When N on O's site in In2Ge2O7 in Fd-3m (site 8a at 0.12 0.12 0.12) is calculated with r2SCAN with HSE06 band edges (remark: further charges may be stable), the photoluminescence linewidth at 300 K for recombination of a conduction-band electron with the defect in charge state 0 is 0.64 eV.
When La_Ca in Ruddlesden-Popper Ca3Ti2O7 (site 4a at 0 0.25 0) is calculated with HSE (remark: further charges may be stable), the (0/+1) thermodynamic transition level above the valence band edge is 4.06 eV and the (0/+1) thermodynamic transition level below the conduction band edge is 0.00 eV.
When FeAl2 in Fd-3m, cubic is calculated with r²SCAN, the real part ε_1 of the complex permittivity for 633 nm light is 7.7 and the imaginary part of the dielectric function at 633 nm is 25.
We ran r²SCAN on SmCuS2 in P21/c, monoclinic and found that its zz component of the Cu electric-field-gradient tensor in its principal axis system is 1.49 ×10²¹ V/m², its EFG asymmetry parameter η at the Cu site is 0.46, its magnitude of the Cu quadrupole coupling constant is 7.95 MHz and its Cu NQR frequency ν_NQR (highest line) is 4.11 MHz.
We ran HSE06+SOC on holes in LiNbWO6 in P-421m and found that its max. power factor/τ (T = 300 K) is 5.8 ×10¹⁰ W/(m K² s), its max. power factor/τ (T = 600 K) is 12 ×10¹⁰ W/(m K² s) and its max. power factor/τ (T = 900 K) is 18 ×10¹⁰ W/(m K² s).
When MgS in R3m, rhombohedral is calculated with r²SCAN, the ordinary index of refraction n_o (E ⊥ c) is 1.937 and the refractive index for polarisation parallel to the c-axis is 1.944. As measured, MgS (Fm-3m) has a refractive index of 2.271 (at 589 nm, 298 K).
When LiCrAsO in Pmma is calculated with r²SCAN, the imaginary dielectric function ε_2 (interband only) at 0.5 eV is 4.3, the imaginary dielectric function ε_2 (interband only) at 0.75 eV is 9.8, the imaginary dielectric function ε_2 (interband only) at 1 eV is 10, the imaginary dielectric function ε_2 (interband only) at 1.25 eV is 11, the imaginary dielectric function ε_2 (interband only) at 1.5 eV is 8.4 and the imaginary dielectric function ε_2 (interband only) at 2 eV is 6.6.
When SrIrCuGe2 in I-4m2 is calculated with r²SCAN, the reflectance trough wavelength is 580 nm and the R at the reflectance dip is 26 %.
We ran r²SCAN on the (310) surface of MnSc2S4 in Fd-3m and found that its surface energy γ is 0.76 J/m².
We ran r2SCAN+rVV10 on C13H19NO4 in P21 and found that its electron DOS mass m_de is 11 m0, its effective density of states at the conduction band edge at 300 K is 9.7e+20 cm⁻³, its energy separation to the next conduction band is 0.00 eV, its hole density-of-states effective mass is 24 m0, its effective density of states in the valence band at 300 K is 2.9e+21 cm⁻³ and its energy separation between the two highest valence bands is 0.00 eV.
When ordered La4As2.5P0.5 in I-4, tetragonal is calculated with r2SCAN+rVV10, the elastic constant C16 is -0.1 GPa.
We ran r2SCAN+rVV10 on Ba2AlTiTe5 in Cmc21, orthorhombic and found that its electron effective mass m_e* along the a direction is 10 m0, its m_e*[001] is 11 m0 and its electron mass parallel to the b-axis is 48 m0.